NiAuAs2 in P-3m1 by r²SCAN => interband contribution to ε_2 at 3 eV 15, interband contribution to ε_2 at 5 eV 6.9
CaAg3In2 in Cmcm by r²SCAN => interband contribution to ε_2 at 3 eV 6.0, interband contribution to ε_2 at 5 eV 3.7
BaRh2Al5 in Immm, No. 71 by r²SCAN => interband contribution to ε_2 at 3 eV 7.8, interband contribution to ε_2 at 5 eV 6.4
Ti2Se2S in R-3m, No. 166 by r2SCAN+rVV10 => interband contribution to ε_2 at 0.5 eV 46, interband contribution to ε_2 at 0.75 eV 17, interband contribution to ε_2 at 1 eV 11, interband contribution to ε_2 at 1.25 eV 15, interband contribution to ε_2 at 1.5 eV 17, interband contribution to ε_2 at 2 eV 11
Y5BTe4 in I4, No. 79 by r2SCAN+rVV10 => interband contribution to ε_2 at 3 eV 6.4, interband contribution to ε_2 at 5 eV 7.9
TiFe2Rh in F-43m, No. 216 by r²SCAN => interband contribution to ε_2 at 3 eV 20, interband contribution to ε_2 at 5 eV 8.4
LaPd4Pt2 in I4/mmm by r²SCAN => interband contribution to ε_2 at 3 eV 13, interband contribution to ε_2 at 5 eV 7.7
Nb2CuP in P21/m by r²SCAN => interband contribution to ε_2 at 3 eV 17, interband contribution to ε_2 at 5 eV 10
NbVSi in Pnma, No. 62 by r²SCAN => interband contribution to ε_2 at 3 eV 19, interband contribution to ε_2 at 5 eV 9.2
CuAgZn6 in P4/mmm, No. 123 by r²SCAN => interband contribution to ε_2 at 0.5 eV 41, interband contribution to ε_2 at 0.75 eV 31, interband contribution to ε_2 at 1 eV 15, interband contribution to ε_2 at 1.25 eV 17, interband contribution to ε_2 at 1.5 eV 29, interband contribution to ε_2 at 2 eV 30
BaPd2GeSb in P4/nmm, No. 129 by r²SCAN => interband contribution to ε_2 at 3 eV 5.0, interband contribution to ε_2 at 5 eV 6.5
Y2AuSb4 in P-4m2 by r2SCAN+rVV10 => interband contribution to ε_2 at 3 eV 14, interband contribution to ε_2 at 5 eV 7.7
TiRh in Cmcm, No. 63 by r²SCAN => interband contribution to ε_2 at 3 eV 23, interband contribution to ε_2 at 5 eV 12
Ca4Te3 in R-3m, No. 166 by r2SCAN+rVV10 => interband contribution to ε_2 at 3 eV 1.4, interband contribution to ε_2 at 5 eV 6.3
Sc4In in I4/m, No. 87 by r²SCAN => interband contribution to ε_2 at 3 eV 9.0, interband contribution to ε_2 at 5 eV 6.1
SrPt2ZnAl in I-4m2, No. 119 by r²SCAN => interband contribution to ε_2 at 3 eV 10, interband contribution to ε_2 at 5 eV 4.5
NiPd3As2 in Ibam by r²SCAN => interband contribution to ε_2 at 0.5 eV 76, interband contribution to ε_2 at 0.75 eV 32, interband contribution to ε_2 at 1 eV 21, interband contribution to ε_2 at 1.25 eV 23, interband contribution to ε_2 at 1.5 eV 19, interband contribution to ε_2 at 2 eV 14
Ti3IrO in Cmcm, No. 63 by r²SCAN => interband contribution to ε_2 at 3 eV 17, interband contribution to ε_2 at 5 eV 9.8
LiNdSn in P63mc, No. 186 by r²SCAN => interband contribution to ε_2 at 3 eV 9.1, interband contribution to ε_2 at 5 eV 10
Y3PdCd3Ge2 in P-62m, No. 189 by r²SCAN => interband contribution to ε_2 at 3 eV 16, interband contribution to ε_2 at 5 eV 7.1
CaAlB14 in Imma by r²SCAN => interband contribution to ε_2 at 0.5 eV 4.2, interband contribution to ε_2 at 0.75 eV 4.2, interband contribution to ε_2 at 1 eV 8.3, interband contribution to ε_2 at 1.25 eV 15, interband contribution to ε_2 at 1.5 eV 4.1, interband contribution to ε_2 at 2 eV 2.2
YCu2Zn10 in Fmmm, No. 69 by r²SCAN => interband contribution to ε_2 at 0.5 eV 101, interband contribution to ε_2 at 0.75 eV 69, interband contribution to ε_2 at 1 eV 41, interband contribution to ε_2 at 1.25 eV 28, interband contribution to ε_2 at 1.5 eV 25, interband contribution to ε_2 at 2 eV 22
Ni4Cu9Al11 in Cmmm by r²SCAN => interband contribution to ε_2 at 0.5 eV 83, interband contribution to ε_2 at 0.75 eV 47, interband contribution to ε_2 at 1 eV 34, interband contribution to ε_2 at 1.25 eV 28, interband contribution to ε_2 at 1.5 eV 29, interband contribution to ε_2 at 2 eV 33
Sr3Ni4Zn2 in C2/m by r²SCAN => interband contribution to ε_2 at 0.5 eV 58, interband contribution to ε_2 at 0.75 eV 33, interband contribution to ε_2 at 1 eV 26, interband contribution to ε_2 at 1.25 eV 21, interband contribution to ε_2 at 1.5 eV 17, interband contribution to ε_2 at 2 eV 14
Ag3In8Ga in Pm-3m, No. 221 by r²SCAN => interband contribution to ε_2 at 3 eV 5.9, interband contribution to ε_2 at 5 eV 2.2
MgPdTe in F-43m, No. 216 by r²SCAN => interband contribution to ε_2 at 3 eV 7.8, interband contribution to ε_2 at 5 eV 9.2
Na2PdAuIn4 in Amm2, No. 38 by r²SCAN => interband contribution to ε_2 at 0.5 eV 75, interband contribution to ε_2 at 0.75 eV 43, interband contribution to ε_2 at 1 eV 34, interband contribution to ε_2 at 1.25 eV 29, interband contribution to ε_2 at 1.5 eV 25, interband contribution to ε_2 at 2 eV 18
VRhIr2 in Ama2, No. 40 by r²SCAN => interband contribution to ε_2 at 0.5 eV 55, interband contribution to ε_2 at 0.75 eV 43, interband contribution to ε_2 at 1 eV 37, interband contribution to ε_2 at 1.25 eV 47, interband contribution to ε_2 at 1.5 eV 52, interband contribution to ε_2 at 2 eV 57
BaPt3GeSi in Cmcm, No. 63 by r²SCAN => interband contribution to ε_2 at 3 eV 14, interband contribution to ε_2 at 5 eV 6.2
La3Pd2In9 in Immm, No. 71 by r²SCAN => interband contribution to ε_2 at 3 eV 14, interband contribution to ε_2 at 5 eV 7.5
MgNb2Ni9 in P4/mmm by r²SCAN => interband contribution to ε_2 at 0.5 eV 16, interband contribution to ε_2 at 0.75 eV 29, interband contribution to ε_2 at 1 eV 48, interband contribution to ε_2 at 1.25 eV 59, interband contribution to ε_2 at 1.5 eV 50, interband contribution to ε_2 at 2 eV 42
Y3Ni2Zn4 in C2/m, No. 12 by r²SCAN => interband contribution to ε_2 at 3 eV 6.7, interband contribution to ε_2 at 5 eV 5.8